Calculated properties

We ran r2SCAN on a learned potential's paths on migration of the magnesium vacancy in SnIrMg2 [P63/mmc, #194] (path: the easiest) and found that its migration energy ΔEm is 0.03 eV.

When Li_i migration in GeO2 (rutile, q = +1) is calculated with CCSD(T) embedded in RPA+ (remark: In this method r2SCAN's two structures are level within 0.03 eV, so they probably aren't its own minimum and saddle, and its own barrier may be higher; this method missed its lab check), the migration barrier along [0 0 1] is 0.01 eV.

We ran hybrid DFT (HSE06) on Li_i migration in BeO (wurtzite, q = +1) (remark: this method missed its lab check) and found that its migration barrier in the (0 0 1) plane is 1.32 eV.

We ran hybrid DFT (HSE06) on Pd_i migration in Si (diamond-cubic, q = 0) and found that its migration energy for three-dimensional diffusion is 0.15 eV.

We ran RPA+ on HSE06's orbitals on In_i migration in AlN (wurtzite, q = +3) (remark: r2SCAN's barrier changed by +0.38 eV from the smaller supercell to the larger, so it may not be converged in the cell's size; In r2SCAN a form with the displaced host atom further from the guest, or the host further rearranged, lies up to 0.3 eV below the lowest compact form; r2SCAN's value in the smaller cell, where this and the later corrections are taken, differs from the larger cell's by 0.31 eV; this method missed its lab check) and found that its migration barrier in the (0 0 1) plane is 2.01 eV.

We ran CCSD(T) embedded in RPA+ on vacancy-assisted diffusion of substitutional oxygen on sulfur sites in MoS2 (bulk 2H, q = 0) (remark: At the highest saddle the closed shell isn't the lowest electronic state; If the spin changes on the way, to 2 unpaired electrons, the barrier in r2SCAN could be as low as 2.74 eV; If the spin changes on the way, to 2 unpaired electrons, the barrier in HSE06 could be as low as 2.54 eV; The program warned of gap_may_close; The region's orbitals weren't clearly set apart from the rest in both structures, so the two regions may not be alike; The program warned of embedding_orbital_count_uncertain and gap_may_close; this method missed its lab check) and found that its migration barrier in the (0 0 1) plane is 2.93 eV.

When Ti_i migration in BAs [F-43m, #216] (zinc-blende, q = 0, unpaired electrons: 2) is calculated with hybrid DFT (HSE06), the migration barrier in all three dimensions is 2.96 eV.

When migration of the yttrium vacancy in YF3 (orthorhombic, q = -3) is calculated with DFT (r2SCAN) (remark: not checked against measurements), the barrier height for a single migration step of 3.59 Å (shortest jump length) is 2.83 eV.

When vacancy-assisted diffusion of substitutional gold on cobalt sites in CoSi2 [Fm-3m, #225] (fluorite-type) is calculated with DFT (r2SCAN), the migration barrier in all three dimensions is 2.53 eV and the highest saddle-point energy for solute jumps is 2.29 eV.

When Al migration by the interstitial mechanism in YbCr2Al20 [Fd-3m] (path: the easiest) is calculated with r2SCAN on a learned potential's paths, the migration energy ΔEm is 0.02 eV.

We ran RPA+ on r2SCAN's orbitals on Ru_i migration in Al2O3 (corundum, q = +1, unpaired electrons: 1) (remark: this method missed its lab check) and found that its migration barrier in the (0 0 1) plane is 2.98 eV.

We ran r2SCAN+rVV10 on a learned potential's paths on Br_i migration in SnBr2 [Pnma, #62] (ion charge: -1, path: the easiest) and found that its migration energy ΔEm is 0.11 eV.

When Ar_i migration in HfSiO4 (zircon-type, q = 0) is calculated with CCSD(T) embedded in RPA+ (remark: In this method r2SCAN's two structures are level within 0.03 eV, so they probably aren't its own minimum and saddle, and its own barrier may be higher; this method missed its lab check), the migration barrier along [0 0 1] is 0.02 eV.

When C_i migration in GaP (zinc-blende, q = 0) is calculated with RPA+ on HSE06's orbitals, the migration energy for three-dimensional diffusion is 0.70 eV.

When O_i migration in SnZrO4 [I-4m2, #119] (path: the easiest) is calculated with r2SCAN on a learned potential's paths, the migration energy ΔEm is 1.24 eV.

When migration of the tellurium vacancy in Nb2Te3 [C2/m, #12] (path: the easiest) is calculated with r2SCAN+rVV10 on a learned potential's paths, the migration energy ΔEm is 1.41 eV.

When Ge_i migration in TiSrO3 (tetragonal, q = +4) is calculated with DFT (r2SCAN) (remark: this method missed its lab check), the migration energy for three-dimensional diffusion is 0.86 eV.

When Hf_i migration in C (diamond-cubic, q = 0) is calculated with DFT (r2SCAN), the migration energy for three-dimensional diffusion is 3.27 eV.

We ran hybrid DFT (HSE06) on C_i migration in Ge (diamond-cubic, q = 0, unpaired electrons: 2) and found that its migration energy for three-dimensional diffusion is 0.58 eV.

When He_i migration in Ga2O3 (β-phase, q = 0) is calculated with hybrid DFT (HSE06) (remark: this method missed its lab check), the migration barrier along [0 1 0] is 0.57 eV.

When Mo migration by the interstitial mechanism in In2O3 (bixbyite, charge +6) is calculated with RPA+ on r2SCAN's orbitals (remark: r2SCAN's barrier changed by -0.56 eV from the smaller supercell to the larger, so it may not be converged in the cell's size; In r2SCAN another form that isn't compact lies up to 0.7 eV below the one that the barrier counts from; The lowest form's or the saddle's largest moves, in the smaller cell and then in HSE06, add up to over 0.8 Å, so HSE06's value is less sure; this method missed its lab check), the migration energy for three-dimensional diffusion is 2.34 eV.

When migration of the yttrium vacancy in CrYTeO6 [P-31c, #163] (ion charge: 3, path: the easiest) is calculated with HSE06 on a learned potential's paths, the migration energy ΔEm is 3.41 eV.

We ran r2SCAN on a learned potential's paths on migration of the oxygen vacancy in monoclinic TaLaO4 (ion charge: -2, path: the easiest) and found that its migration energy ΔEm is 0.46 eV.

We ran hybrid DFT (HSE06) on vacancy-assisted diffusion of substitutional silicon on yttrium sites in YOF (rhombohedral, q = -2) (remark: this method missed its lab check) and found that its migration barrier in the (0 0 1) plane is 2.83 eV.